First-principles data

r2SCAN+rVV10 run on U2Se3S [C2/m] finished: electron effective mass mn* (density of states) = 6.1 mₑ, effective density of states in the conduction band at 300 K = 3.8e+20 cm⁻³, energy of the next same-spin conduction band above the lowest conduction band = 0.02 eV, hole eff. mass = 5.9 mₑ, hole DOS effective mass = 4.8 mₑ, effective DOS Nv (T = 300 K) = 2.6e+20 cm⁻³
r2SCAN+U run on barium manganese oxide (BaMn2O4) [P2_1/m] finished: electron effective mass mn* (density of states) = 7.4 mₑ, effective density of states in the conduction band at 300 K = 5.1e+20 cm⁻³, energy of the next same-spin conduction band above the lowest conduction band = 0.01 eV, hole eff. mass = 1.1 mₑ, hole DOS effective mass = 2.7 mₑ, effective DOS Nv (T = 300 K) = 1.1e+20 cm⁻³
r2SCAN meta-GGA run on TbPaGe2O8 [I-4m2] finished: electron effective mass mn* (density of states) = 30 mₑ, effective density of states in the conduction band at 300 K = 4.1e+21 cm⁻³, energy separation between the two lowest conduction bands = 0.00 eV, hole eff. mass = 1.8 mₑ, hole DOS effective mass = 10 mₑ, effective DOS Nv (T = 300 K) = 8.1e+20 cm⁻³
r2SCAN+U run on Cu3Cr4(PO4)6 [P-1] finished: electron effective mass mn* (density of states) = 14 mₑ, effective density of states in the conduction band at 300 K = 1.3e+21 cm⁻³, energy of the next same-spin conduction band above the lowest conduction band = 0.09 eV, hole eff. mass = 33 mₑ, hole DOS effective mass = 13 mₑ, effective DOS Nv (T = 300 K) = 1.1e+21 cm⁻³
r2SCAN meta-GGA run on barium platinum tungsten oxide (BaPtWO6) [P312] finished: electron effective mass mn* (density of states) = 6.1 mₑ, effective density of states in the conduction band at 300 K = 3.7e+20 cm⁻³, energy separation between the two lowest conduction bands = 0.34 eV, hole eff. mass = 1.6 mₑ, hole DOS effective mass = 2.6 mₑ, effective DOS Nv (T = 300 K) = 1.1e+20 cm⁻³
r2SCAN+rVV10 run on europium cadmium iodide (EuCd2I6) [R-3m] finished: electron effective mass mn* (density of states) = 1.2 mₑ, effective density of states in the conduction band at 300 K = 3.2e+19 cm⁻³, energy of the next same-spin conduction band above the lowest conduction band = 0.03 eV, absolute energy difference between the majority- and minority-spin conduction band edges = 0.04 eV, hole eff. mass = 10 mₑ, hole DOS effective mass = 6.0 mₑ
r2SCAN+U run on GeVO(PO4) [P-1] finished: electron effective mass mn* (density of states) = 20 mₑ, effective density of states in the conduction band at 300 K = 2.2e+21 cm⁻³, energy of the next same-spin conduction band above the lowest conduction band = 0.10 eV, hole eff. mass = 8.6 mₑ, hole DOS effective mass = 8.5 mₑ, effective DOS Nv (T = 300 K) = 6.2e+20 cm⁻³
r2SCAN meta-GGA run on Ag(OH)F [P212121] finished: electron effective mass mn* (density of states) = 1.3 mₑ, effective density of states in the conduction band at 300 K = 3.6e+19 cm⁻³, energy of the next same-spin conduction band above the lowest conduction band = 0.44 eV, hole eff. mass = 1.8 mₑ, hole DOS effective mass = 3.4 mₑ, effective DOS Nv (T = 300 K) = 1.6e+20 cm⁻³
r2SCAN+rVV10 run on potassium copper bromide (K2CuBr5) [I4mm] finished: electron effective mass mn* (density of states) = 2.0 mₑ, effective density of states in the conduction band at 300 K = 7.2e+19 cm⁻³, energy separation between the two lowest conduction bands = 3.72 eV, hole eff. mass = 1.4 mₑ, hole DOS effective mass = 5.2 mₑ, effective DOS Nv (T = 300 K) = 3e+20 cm⁻³
r2SCAN meta-GGA run on cesium lithium cadmium oxide (CsLiCdO2) [C2/m] finished: electron effective mass mn* (density of states) = 0.37 mₑ, effective density of states in the conduction band at 300 K = 5.7e+18 cm⁻³, energy separation between the two lowest conduction bands = 1.42 eV, hole eff. mass = 2.8 mₑ, hole DOS effective mass = 4.8 mₑ, effective DOS Nv (T = 300 K) = 2.6e+20 cm⁻³
r2SCAN+U+rVV10 run on francium nickel chloride (FrNiCl3) [P6_3/mmc] finished: electron effective mass mn* (density of states) = 12 mₑ, effective density of states in the conduction band at 300 K = 1.1e+21 cm⁻³, energy of the next same-spin conduction band above the lowest conduction band = 0.00 eV, hole eff. mass = 4.0 mₑ, hole DOS effective mass = 7.7 mₑ, effective DOS Nv (T = 300 K) = 5.4e+20 cm⁻³
r2SCAN+rVV10 run on potassium holmium scandium telluride (K2HoScTe4) [P2/m] finished: electron effective mass mn* (density of states) = 1.4 mₑ, effective density of states in the conduction band at 300 K = 4.1e+19 cm⁻³, energy separation between the two lowest conduction bands = 0.02 eV, hole eff. mass = 0.47 mₑ, hole DOS effective mass = 0.86 mₑ, effective DOS Nv (T = 300 K) = 2e+19 cm⁻³
r2SCAN+U run on gadolinium magnesium cobalt oxide (Gd2MgCoO6) [R-3] finished: electron effective mass mn* (density of states) = 9.5 mₑ, effective density of states in the conduction band at 300 K = 7.4e+20 cm⁻³, energy of the next same-spin conduction band above the lowest conduction band = 0.42 eV, hole eff. mass = 1.6 mₑ, hole DOS effective mass = 2.1 mₑ, effective DOS Nv (T = 300 K) = 7.8e+19 cm⁻³
r2SCAN+rVV10 run on C2H7ClN4S [P2_1/c] finished: electron effective mass mn* (density of states) = 5.4 mₑ, effective density of states in the conduction band at 300 K = 3.2e+20 cm⁻³, energy separation between the two lowest conduction bands = 0.00 eV, hole eff. mass = 4.6 mₑ, hole DOS effective mass = 6.2 mₑ, effective DOS Nv (T = 300 K) = 3.9e+20 cm⁻³
r2SCAN meta-GGA run on alpha-Nd2S3 finished: electron effective mass mn* (density of states) = 0.40 mₑ, effective density of states in the conduction band at 300 K = 6.4e+18 cm⁻³, energy separation between the two lowest conduction bands = 0.59 eV, hole eff. mass = 0.87 mₑ, hole DOS effective mass = 2.4 mₑ, effective DOS Nv (T = 300 K) = 9.3e+19 cm⁻³
r2SCAN meta-GGA run on MgCoIO6 [P312] finished: electron effective mass mn* (density of states) = 3.3 mₑ, effective density of states in the conduction band at 300 K = 1.5e+20 cm⁻³, energy separation between the two lowest conduction bands = 0.32 eV, hole eff. mass = 4.4 mₑ, hole DOS effective mass = 7.7 mₑ, effective DOS Nv (T = 300 K) = 5.3e+20 cm⁻³
r2SCAN meta-GGA run on CeCuSe2 [P21/c] finished: electron effective mass mn* (density of states) = 4.0 mₑ, effective density of states in the conduction band at 300 K = 2e+20 cm⁻³, energy of the next same-spin conduction band above the lowest conduction band = 0.00 eV, absolute energy difference between the majority- and minority-spin conduction band edges = 0.17 eV, hole eff. mass = 5.2 mₑ, hole DOS effective mass = 2.5 mₑ
r2SCAN+rVV10 run on C8H12N2O5 [P-1] finished: electron effective mass mn* (density of states) = 16 mₑ, effective density of states in the conduction band at 300 K = 1.5e+21 cm⁻³, energy separation between the two lowest conduction bands = 0.01 eV, hole eff. mass = 15 mₑ, hole DOS effective mass = 10 mₑ, effective DOS Nv (T = 300 K) = 8.5e+20 cm⁻³
r2SCAN meta-GGA run on Zr2ON2 [P1] finished: electron effective mass mn* (density of states) = 0.68 mₑ, effective density of states in the conduction band at 300 K = 1.4e+19 cm⁻³, energy separation between the two lowest conduction bands = 0.66 eV, hole eff. mass = 2.8 mₑ, hole DOS effective mass = 4.7 mₑ, effective DOS Nv (T = 300 K) = 2.5e+20 cm⁻³
r2SCAN+U+rVV10 run on TlCaMnBr6 [P-3] finished: electron effective mass mn* (density of states) = 2.4 mₑ, effective density of states in the conduction band at 300 K = 9e+19 cm⁻³, energy of the next same-spin conduction band above the lowest conduction band = 3.32 eV, hole eff. mass = 2.2 mₑ, hole DOS effective mass = 6.7 mₑ, effective DOS Nv (T = 300 K) = 4.3e+20 cm⁻³
r2SCAN+U run on mercury iron neptunium oxide (HgFeNpO6) [P4_2nm] finished: electron effective mass mn* (density of states) = 44 mₑ, effective density of states in the conduction band at 300 K = 7.3e+21 cm⁻³, energy of the next same-spin conduction band above the lowest conduction band = 0.00 eV, hole eff. mass = 3.0 mₑ, hole DOS effective mass = 4.3 mₑ, effective DOS Nv (T = 300 K) = 2.2e+20 cm⁻³
r2SCAN+U run on CdNiGe2O6 [C2/c] finished: electron effective mass mn* (density of states) = 0.31 mₑ, effective density of states in the conduction band at 300 K = 4.3e+18 cm⁻³, energy of the next same-spin conduction band above the lowest conduction band = 1.86 eV, hole eff. mass = 5.8 mₑ, hole DOS effective mass = 9.9 mₑ, effective DOS Nv (T = 300 K) = 7.8e+20 cm⁻³
r2SCAN+rVV10 run on TlBiBr4 [C2/c] finished: electron effective mass mn* (density of states) = 0.70 mₑ, effective density of states in the conduction band at 300 K = 1.5e+19 cm⁻³, energy separation between the two lowest conduction bands = 0.14 eV, hole eff. mass = 1.7 mₑ, hole DOS effective mass = 2.7 mₑ, effective DOS Nv (T = 300 K) = 1.1e+20 cm⁻³
r2SCAN+rVV10 run on rubidium potassium gallium chloride (RbKGa2Cl8) [R-3] finished: electron effective mass mn* (density of states) = 0.58 mₑ, effective density of states in the conduction band at 300 K = 1.1e+19 cm⁻³, energy separation between the two lowest conduction bands = 0.63 eV, hole eff. mass = 11 mₑ, hole DOS effective mass = 14 mₑ, effective DOS Nv (T = 300 K) = 1.3e+21 cm⁻³